Computed values

With DFT-HSE06, we obtain for a nearest-neighbor V(Zn)–Ag(Zn) pair in wurtzite OZn [P6_3mc, #186] a pairing energy for Ag(Zn)⁰ + V(Zn)⁺¹ ⇌ (Ag(Zn)-V(Zn))⁺¹ (positive = bound) of 0.51 eV, a pairing energy for Ag(Zn)⁰ + V(Zn)⁰ ⇌ (Ag(Zn)-V(Zn))⁰ (positive = bound) of 0.65 eV, a pairing energy for Ag(Zn)⁰ + V(Zn)⁻¹ ⇌ (Ag(Zn)-V(Zn))⁻¹ (positive = bound) of 0.68 eV, a pairing energy for Ag(Zn)⁰ + V(Zn)⁻² ⇌ (Ag(Zn)-V(Zn))⁻² (positive = bound) of 0.56 eV and a pairing energy for Ag(Zn)⁻¹ + V(Zn)⁻² ⇌ (Ag(Zn)-V(Zn))⁻³ (positive = bound) of -0.66 eV.

Calculations on Ag2Ba6NPd [P2_1/c, #14] with DFT-r2SCAN yield a Ba 5p orbital occupancy per atom of 6.0, a centre of gravity of the occupied Ba 5p states with respect to the Fermi energy of -14.12 eV, a Pd 4d orbital occupancy per atom of 9.7, a centre of gravity of the occupied Pd 4d states with respect to the Fermi energy of -2.77 eV, an Ag 4d orbital occupancy per atom of 9.9 and a centre of gravity of the occupied Ag 4d states with respect to the Fermi energy of -4.80 eV.

Calculations on the (101) surface of Au2SnSr3 [P4/mmm, #123] (14.4 Å thick film) with r²SCAN+SOC yield a work function φ of 3.13 eV.

With DFT-r2SCAN, we obtain for DyMoO4Br [P-1] a modulus of rigidity of 20.5 GPa, a Young's modulus E of 52.4 GPa, a ν of 0.27, a mass per unit volume of 5.42 g/cm3, an inverse volume compressibility of 30.6 GPa and a universal anisotropy index (5G_V/GR + KV/KR − 6) of 7.1.

With M05-2X, we obtain for C2NiO6Pb [R-3m, #166] (2.5 GPa) a largest on-site spin moment of 1.815 Bohr magnetons.

With r²SCAN+rVV10 with HSE06 band edges, we obtain for TiO2(101) [I4_1/amd] with a ZnTe(110) [F-43m] overlayer a valence-band edge of ZnTe above that of TiO2 of 2.89 eV and a conduction-band edge of ZnTe above that of TiO2 of 1.33 eV.

Calculations on Cs2SnP2Se6 [P21/c] with r²SCAN+rVV10 yield an EFG tensor eigenvalue Vzz for Sn of -9.40 ×10²¹ V/m² and an EFG asymmetry (Sn) of 0.10.

In the lab, In3U (Pm-3m) shows a formation enthalpy of -63.7 kJ/mol (AuCu3 type, 298 K, dynamic differential calorimetry). With DFT-r2SCAN, we obtain for In3U [Pm-3m, #221] a heat of formation of -0.31 eV per atom.

Calculations on hexagonal BaI2 with r²SCAN+rVV10 yield an rms atomic displacement of barium per Cartesian direction at 298 K of 0.144 angstrom and an rms atomic displacement of iodine per Cartesian direction at 298 K of 0.148 angstrom.

Calculations on Mn2PtZn [F-43m, #216] with r²SCAN with spin–orbit coupling yield an orbital moment per Pt atom (M ∥ a) of 0.003 Bohr magnetons.

Calculations on SiC2N4(100) [Pn-3m] with a PrOCl(001) [P4/nmm] overlayer with r²SCAN+rVV10 with HSE06 band edges (remark: 4f levels left out) yield a valence-band edge of PrOCl above that of SiC2N4 of -0.649 eV and a conduction-band edge of PrOCl above that of SiC2N4 of -0.320 eV.

With r²SCAN+rVV10, we obtain for C26H26O8 [P-1, #2] a K0 of 13 GPa.

With DFT-r2SCAN, we obtain for MoCoPt2 [Pmma] (remark: the magnetic order is undecided) a maximum local magnetic moment of 2.24 Bohr magnetons, a saturation magnetisation μ_0M_s of 0.49 T, an absolute spin polarisation at the Fermi level of 17 % and an energy of the lowest non-ferromagnetic order relative to the ferromagnetic state of 3 meV per magnetic atom.

With r²SCAN+rVV10, we obtain for Ba2BiOSbSr2 [I4mm, #107] (at T = 300 K) a phonon frequency below which 50% of the heat is carried for a grain size of 100 nm of 55 cm^-1 and a phonon frequency below which 90% of the heat is carried for a grain size of 100 nm of 164 cm^-1.

Calculations on Rb2Y2NpS6 [C2/m] with r²SCAN+rVV10 yield a conduction-band density-of-states effective mass of 5.7 m₀, an effective DOS Nc (T = 300 K) of 3.4e+20 cm⁻³, a separation between the lowest conduction band and the next one of the same spin of 0.00 eV, an effective hole mass of 9.3 m₀, a density of states effective mass of holes of 9.6 m₀ and a 300 K effective density of valence-band states NV of 7.4e+20 cm⁻³.

Calculations on MnSe4Ta2 [C2/m, #12] (at T = 300 K) with DFT-r2SCAN yield a phonon frequency below which 50% of the heat is carried for a grain size of 100 nm of 61 cm^-1 and a phonon frequency below which 90% of the heat is carried for a grain size of 100 nm of 155 cm^-1.

Calculations on Ga2NiYZn [I-4m2, #119] with DFT-r2SCAN yield a worst-axis ρ0λ of 10.8 ×10⁻¹⁶ Ω m².

With DFT-PBEsol, we obtain for CaO6Sc2Sn [R3, #146] a Debye temperature from elastic wave velocities of 561.9 K.

With r²SCAN+rVV10, we obtain for CaF2(110) [Fm-3m]/Sr3BiN(110) [Pm-3m] a work of separation per unit area of 0.66 J m⁻², a shortest interatomic distance across the interface of 2.50 angstrom and an interface dipole (ID) of -0.33 eV.

Calculations on BaSi2O5 [Pnma] with DFT-HSE06 yield a calculated smallest direct gap of 6.78 eV and a bandgap calculated with spin–orbit coupling (SOC) of 6.59 eV.

With DFT-r2SCAN, we obtain for B3C3Mn23 [R3m, #160] a heat of formation of -0.07 eV per atom.

Calculations on GaPt3Sc4 [R-3m, #166] with DFT-r2SCAN yield a heat of formation of -1.17 eV per atom.

Calculations on Ni7W [P-6m2, #187] with DFT-HSE06 (remark: doubtful: a missing or small moment may come from starting with too little spin, or none) yield a lowest ω_opt(Γ) (< 0 if imaginary) of 94.58 cm^-1.

With HSE06 with spin–orbit coupling, we obtain for holes in Cs2LiVS4 [Fddd] a largest ratio of power factor to scattering time at 300 K of 8.6 ×10¹⁰ W/(m K² s), a largest ratio of power factor to scattering time at 600 K of 15 ×10¹⁰ W/(m K² s) and a largest ratio of power factor to scattering time at 900 K of 19 ×10¹⁰ W/(m K² s).